First-principles data

According to HSE06 with spin–orbit coupling, the Zn0.9375Cd0.0625Te/indium arsenide interface on InAs(110) (remark: this method failed a lab check: barrier for electrons) has a conduction band offset of InAs with respect to Zn0.9375Cd0.0625Te of -1.519 eV.
According to HSE06 with spin–orbit coupling, the Hg0.4375Cd0.5625S/cadmium sulfide interface on CdS0.6875Se0.3125(001) has a conduction band offset of CdS with respect to Hg0.4375Cd0.5625S of 0.521 eV, a valence band offset of Hg0.4375Cd0.5625S with respect to CdS of 0.289 eV, a calculated band gap Eg of Hg0.4375Cd0.5625S of 1.229 eV and a calculated band gap Eg of CdS of 2.039 eV.
According to HSE06 with spin–orbit coupling, the Al0.1875Ga0.8125N/In0.125Al0.75Ga0.125N interface on Al0.1875Ga0.8125N(0001) has a conduction band offset of In0.125Al0.75Ga0.125N with respect to Al0.1875Ga0.8125N of 0.278 eV, a calculated band gap Eg of Al0.1875Ga0.8125N of 3.60 eV and a calculated band gap Eg of In0.125Al0.75Ga0.125N of 4.10 eV.
According to HSE06 with spin–orbit coupling, AlAs/GaAs0.875P0.125 on GaAs0.9375Sb0.0625(001) has a conduction band offset of GaAs0.875P0.125 with respect to AlAs of -0.072 eV, a valence band offset of AlAs with respect to GaAs0.875P0.125 of -0.572 eV, a calculated band gap Eg of AlAs of 1.971 eV and a calculated band gap Eg of GaAs0.875P0.125 of 1.327 eV.
At the HSE06 with spin–orbit coupling level, Al0.75Ga0.25N/In0.125Al0.875N on Al0.5Ga0.5N(0001) shows a conduction band offset of In0.125Al0.875N with respect to Al0.75Ga0.25N of -0.310 eV, a calculated band gap Eg of Al0.75Ga0.25N of 4.79 eV and a calculated band gap Eg of In0.125Al0.875N of 4.42 eV.